CsRbSnBr6 in F-43m, no. 216
functional: r2SCAN+D3(BJ)
unit cell volume: 1236 Å³
number of formula units Z: 4